Computed values

## Sn5Se7 in C2/m, #12
r2SCAN+rVV10 results
ρ: 5.91 g/cm³
signed distance to the hull of all other phases (positive above): 27 meV/atom
E_coh: 3.43 eV per atom
D(E_F): 0.19 per eV per atom

## Tl2Cu2TeO6 in C2/m, #12
r2SCAN results
magnitude of m_s(Cu) with SOC: 0.64 Bohr magnetons

## V5W7 in C2/m, #12
r2SCAN results
DOS at E_F: 0.60 per eV per atom

## La3Cu3Bi4 in I-43d, #220, La monovacancy
r2SCAN+rVV10 with HSE06 band edges results
(−/0) defect level above the top of the valence band: 0.06 eV
(−/0) defect level below the bottom of the conduction band: 0.48 eV
(2−/−) defect level above the top of the valence band: 0.17 eV
(2−/−) defect level below the bottom of the conduction band: 0.36 eV
(3−/2−) defect level above the top of the valence band: 0.23 eV
(3−/2−) defect level below the bottom of the conduction band: 0.30 eV

## CrPaSiO6 in P-31c, #163
r2SCAN+U results
mean atomic volume: 10.6 A^3/atom

## Ti5Si4(100) grown on NaTmS2(0001)
r2SCAN+rVV10 results
shortest film–substrate distance: 2.62 Å
interface dipole Δ: 2.79 eV

## Cu4ZnW5O20 in P1
r2SCAN+U results
magnitude of m_s(Cu) with SOC: 0.74 Bohr magnetons

## C19H14N2O4 in P-1, #2
r2SCAN+rVV10 shifted to the HSE06 gap results
RI (long-wavelength limit): 2.05
ε_∞: 4.19
refractive index at a wavelength of 589 nm: 2.41
long-wavelength refractive-index anisotropy: 0.974
birefringence Δn at 589 nm: 1.683
photon energy hν at the 1 per micron onset of direct absorption: 2.23 eV

## P-4m2 CdZnTe2(001) [zincblende (100)] on F-43m AlSb(100), fit 2
r2SCAN+rVV10 results
shortest cross-interface distance d_min: 2.58 Å

## MgHf2Ni4Al in P-31m, #162
GAM results
remark: doubtful: it includes the strain energy of another functional's geometry
formation energy: -0.26 eV per atom

## Co3Ti3Te2O16 in Cm, #8
r2SCAN+U results
hole mass along the a-axis: 2.8 m_0
b-axis hole effective mass: 3.2 m_0

## NdPdAs in P63/mmc, #194
r2SCAN results
interband imaginary permittivity ε″ at 3 eV: 9.7
interband imaginary permittivity ε″ at 5 eV: 8.4

## SmZnPO in R-3m, #166, T = 300 K
r2SCAN results
ω at 50% κ_ph accumulation (100 nm grains): 79 1/cm
ω at 90% κ_ph accumulation (100 nm grains): 141 1/cm

## MnNi5 in Amm2, #38
r2SCAN results
remark: metallic, and in good metals electrons carry most of the heat
K/G: 2.28
longitudinal sound velocity: 5.86 km/s
transverse elastic wave velocity v_t: 3.08 km/s
mean sound speed: 3.45 km/s
T_Debye: 461 K
amorphous limit of the lattice thermal conductivity: 1.4 W/m·K

## ZrSn2Se4 in Pbam, #55, CB electrons
r2SCAN + spin-orbit coupling results
remark: The undoped crystal's own electrons and holes change the coefficient by 10 μV/K or more up to 10¹⁸ per cm³ at 600 K and up to 10¹⁹ at 900 K, and the second set's often at heavier doping and lower temperature too. Those values hang on the gap, and on giving electrons and holes the same relaxation time. r2SCAN usually makes a gap too narrow. HSE06 gives these bands a gap of 0.99 eV
S (600 K, doping 1e+18 cm⁻³): -622 uV/K
S (600 K, doping 1e+19 cm⁻³): -471 uV/K
S (600 K, doping 1e+20 cm⁻³): -273 uV/K
S (600 K, doping 1e+21 cm⁻³): -79 uV/K

## PbSrPBr in R3m, #160
MS0 results
photon energy at which the absorption coefficient reaches 10 μm⁻¹: 2.591 eV
power reflection coefficient at 589 nm: 26.48 %
refractive index at a wavelength of 589 nm: 3.118
imaginary part of the refractive index at 589 nm: 0.076
refractive index at a wavelength of 193 nm: 0.968
imaginary part of the refractive index at 193 nm: 1.919

## NaMg2VF8 in Cmmm, #65
r2SCAN+U results
magnetic moment per atom: 0.17 μ_B/atom

## Y3Zr2TaN6 in C2/m, #12
r2SCAN results
bare Drude plasma energy: 5.62 eV
lowest bare plasma energy over all polarisations: 5.39 eV
energy of the lowest-lying plasmon: 2.64 eV
width of the transparent region above the plasmon frequency: 0.02 eV
quasi-static Q_LSPR (−ε_1/ε_2) at 633 nm: 3.3
opaque-surface solar absorptance α_sol: 28 %

## Th6IrS4 in Cmcm, #63
r2SCAN results
ρ: 10.21 g/cm³
signed distance to the hull of all other phases (positive above): 61 meV/atom
E_coh: 6.60 eV per atom
D(E_F): 0.62 per eV per atom

## CaNp(PO4)2 in C2, #5
r2SCAN+U results
mean atomic volume: 12.8 A^3/atom

## C10H13NaO9 in P-1, #2
r2SCAN+rVV10 shifted to the HSE06 gap results
photon energy hν at the 1 per micron onset of direct absorption: 6.85 eV
calculated absorption threshold measured from the band-gap energy: 0.16 eV
photon energy hν at the 10 per micron onset of direct absorption: 7.46 eV
coefficient of direct absorption for 589 nm light: 0.00 per μm
ideal PCE at 0.5 μm absorber thickness (direct transitions only): 0.0 %

## Sc5HfN5 in C2/m, #12
r2SCAN results
rigidity modulus: 146 GPa
elastic modulus (E): 350 GPa
ν: 0.20
ρ: 5.71 g/cm³
bulk modulus under hydrostatic loading: 193 GPa
Ranganathan–Ostoja-Starzewski anisotropy index: 0.01

## Ba3Ag2Ga9 in Immm, #71
r2SCAN results
N_5d(E_F) of Ba in states/(eV·Ba atom): 0.34
N_4d(E_F) of Ag in states/(eV·Ag atom): 0.049
N_4s(E_F) of Ga in states/(eV·Ga atom): 0.041
N_4p(E_F) of Ga in states/(eV·Ga atom): 0.27

## La2Pd3AuAl4 in P-4m2
r2SCAN results
rigidity modulus: 20.6 GPa
elastic modulus (E): 57.8 GPa
ν: 0.41
ρ: 7.47 g/cm³
bulk modulus under hydrostatic loading: 103 GPa
Ranganathan–Ostoja-Starzewski anisotropy index: 4.2